Co7RhNi2 [P3m1] by r2SCAN => unit cell volume (10 atoms) 110.9 Å³
Mg4PdTl [I422] by PBEsol => volume of the unit cell (12 atoms) 251.4 Å³
Zr2Pt2Te2SSe5 [Pm] by r2SCAN+rVV10 => unit cell volume (12 atoms) 294.5 Å³
La4N3F3 [P2/m] by r2SCAN => cell volume V (Z = 1) 177.3 Å³
Mn3FeAl4 [P4/mmm] by HSE03 (remark: doubtful: it relaxed to a cell whose proportions differ from the given one's by over 8%) => volume of the conventional unit cell 118.9 Å³, number of formula units Z 1
TlAgSe2 [P-31m] by HSE06 => volume of the unit cell (24 atoms) 676.6 Å³
CaNi2O4 [I41/a] by MACE-MPA-0 (machine-learned potential) => volume of the conventional unit cell 314.3 Å³, number of atoms in the cell 28, volume per atom 11.22 Å³
TaWTiN3 [P-6] by PBEsol => unit cell volume 63.62 Å³, number of formula units Z 1, volume per atom 10.60 Å³
BiPoI [P3m1] by r2SCAN+rVV10 => unit-cell volume (3 atoms) 117.6 Å³
ZrFe2OsB2 [Cmmm] by PBEsol => volume of the unit cell (12 atoms) 133.5 Å³, volume per atom 11.13 Å³
ordered In0.75Ga0.25N [Cm] by PBEsol => unit cell volume 230.5 Å³, number of atoms in the cell 16
Ru5Co7 [P3m1] by PBEsol => volume of the conventional unit cell 141.2 Å³, number of atoms in the cell 12, volume per atom 11.77 Å³
TlNi2SbTe2 [P63/mmc] by r2SCAN => unit cell volume 280.2 Å³, number of formula units Z 2
SrMg5P4 [P-3m1] by SevenNet-0+D3(BJ) (machine-learned potential) => unit cell volume (10 atoms) 205.7 Å³
InNaO [P4/mmm] by rev-vdW-DF2 => cell volume 51.78 Å³, number of atoms in the cell 3, volume per atom 17.26 Å³
half-Heusler TiCoSn by PET-OMATPES (a learned potential that was trained on r2SCAN), at its own relaxed structure and not DFT's => unit cell volume (Z = 4) 207.1 Å³
Cu3AgGe4P4S4 [R3m] by PBEsol => cell volume V (hexagonal axes, 48 atoms) 917.3 Å³
Ta5W17SiSb [I4mm] by r2SCAN => cell volume 804.0 Å³, number of atoms in the cell 48
LaMg3 [Pm-3m] by r2SCAN => unit cell volume (Z = 1) 113.0 Å³
LaCr2SiGeC [P4mm] by PBEsol => unit-cell volume 86.63 Å³, number of atoms in the cell 6
CaPdAuAg [I-4m2] by r2SCAN => cell volume V 149.7 Å³, number of atoms in the cell 8
InPbSi [P63/mmc] by MACE-MPA-0 (machine-learned potential) => cell volume (Z = 2) 152.8 Å³
SnOS [R-3m] by r2SCAN+rVV10 => unit cell volume (hexagonal axes) 306.5 Å³, number of formula units Z 6, volume per atom 17.03 Å³
Zr4PtSi [P4/nbm] by r2SCAN => conventional cell volume (Z = 2) 239.6 Å³, volume per atom 19.97 Å³